DFT results

- ordered VW2.5Mo0.5 (Pbam, no. 55): DFT-r2SCAN mean Bader basin volume (V) 10.3 Å³, mean Bader basin volume (W) 17.0 Å³, mean Bader basin volume (Mo) 16.1 Å³
- Al7BN8 (Cm, no. 8): DFT-r2SCAN band gap's slope at 300 K (by vibrations at a fixed lattice) -0.41 meV/K, band gap's zero point shift (by vibrations at a fixed lattice) -431 meV, band gap's shift at 300 K (by vibrations at a fixed lattice) -483 meV
- ordered Mg0.5Zn0.5O (I41/amd, no. 141): DFT-PBEsol volume 9.5 Å³/atom
- Cs2PtC2 (P-3m1, no. 164): DFT-HSE06 lattice thermal conductivity in its best direction at 300 K by the Boltzmann equation in HSE06 15.59 W/(m K), rise in the lattice thermal conductivity in HSE06 at 300 K with one isotope of each element 0.5 %
- K2CuPt2O6 (C2/m, no. 12): r²SCAN+U mean Bader basin volume (K) 18.0 Å³, mean Bader basin volume (Cu) 9.6 Å³, mean Bader basin volume (Pt) 13.4 Å³, mean Bader basin volume (O) 12.7 Å³
- MgScCu2 (P4/mmm): DFT-PBEsol (remark: without LO-TO splitting) highest zone-center phonon frequency 267 cm-1
- LaMg7Zn5 (Imm2, no. 44): DFT-r2SCAN highest phonon energy 36 meV
- Co2LiSn (Fm-3m, no. 225): DFT-HSE06 (remark: doubtful: a missing or small moment may come from starting with too little spin, or none) density of states within about 0.2 eV of the Fermi level 0.279 states/eV per atom, shear modulus (Hill average) 87.80 GPa, Young's modulus (Hill average) 218.6 GPa, elastic constant C11 227.3 GPa, elastic constant C12 100.4 GPa, elastic constant C44 109.1 GPa
- Pd6AuBi (Fm-3m, no. 225): DFT-r2SCAN reflectance (450 nm) 56 %, reflectance (550 nm) 57 %, reflectance (633 nm) 63 %, reflectance (650 nm) 65 %
- GeSbF5 (C2/c, no. 15): DFT-r2SCAN lowest optical phonon at the zone centre (negative if imaginary) -302.6 cm⁻¹, mean electronic relative permittivity 3.143, long-wavelength refractive index (mean over directions) 1.773
- Al2O3 (Pna21), Be on Al's site, site 4a at 0.18 0.35 0.2: r²SCAN with HSE06 band edges (remark: further charges may be stable) zero phonon line (electron capture at charge 0) 5.37 eV, relaxation energy (electron capture at charge 0) 1.40 eV, mean phonon energy (electron capture at charge 0) 80 meV, lower bound on the Huang Rhys factor (electron capture at charge 0) 17.5, classical barrier to nonradiative capture (electron capture at charge 0) 2.82 eV, emission peak if radiative (electron capture at charge 0) 3.97 eV
- Ba6Er2Ga4O15 (P2/c, no. 13): DFT-r2SCAN volume 16.1 Å³/atom